| compound | symmetry | case | method | result |
|---|---|---|---|---|
| MnPS3 | C2/m | at 600 K | r2SCAN+rVV10 | cubic-to-harmonic force ratio in percent at classical thermal displacements 23; percentage contribution of four-phonon processes to the scattering of heat-carrying phonons 13; Wigner coherence term as a percentage of total κ$_{L}$ 9 |
| M-yttrium tantalate | - | at T = 600 K | r²SCAN | cubic-to-harmonic force ratio in percent at classical thermal displacements 20; percentage contribution of four-phonon processes to the scattering of heat-carrying phonons 11; Wigner coherence term as a percentage of total κ$_{L}$ 20 |
| Sr$_{2}$CuO$_{2}$I$_{2}$ | I4/mmm, tetragonal | at T = 300 K | r2SCAN+rVV10 | cubic-to-harmonic force ratio in percent at classical thermal displacements 18; percentage contribution of four-phonon processes to the scattering of heat-carrying phonons 5; Wigner coherence term as a percentage of total κ$_{L}$ 3 |
| BaNiMo2O8 | R-3 | at 600 K | r2SCAN+U | cubic-to-harmonic force ratio in percent at classical thermal displacements 21; percentage contribution of four-phonon processes to the scattering of heat-carrying phonons 24; Wigner coherence term as a percentage of total κ$_{L}$ 42 |
| K$_{4}$Hf$_{5}$O$_{12}$ | P$\bar{3}$m1, trigonal | at T = 600 K | r²SCAN | cubic-to-harmonic force ratio in percent at classical thermal displacements 20; percentage contribution of four-phonon processes to the scattering of heat-carrying phonons 15; Wigner coherence term as a percentage of total κ$_{L}$ 31 |
| K$_{2}$Na$_{4}$Be$_{2}$O$_{5}$ | P4$_{2}$/mnm, tetragonal | at T = 600 K | r²SCAN | cubic-to-harmonic force ratio in percent at classical thermal displacements 27; percentage contribution of four-phonon processes to the scattering of heat-carrying phonons 16; Wigner coherence term as a percentage of total κ$_{L}$ 34 |
| SnIrS | P2$_{1}$/c, monoclinic | at T = 600 K | r²SCAN | cubic-to-harmonic force ratio in percent at classical thermal displacements 21; percentage contribution of four-phonon processes to the scattering of heat-carrying phonons 6; Wigner coherence term as a percentage of total κ$_{L}$ 2 |
| ordered In$_{0.875}$Al$_{0.125}$As | F$\bar{4}$3m, cubic | at T = 300 K | r2SCAN+rVV10 | cubic-to-harmonic force ratio in percent at classical thermal displacements 18; percentage contribution of four-phonon processes to the scattering of heat-carrying phonons 18 |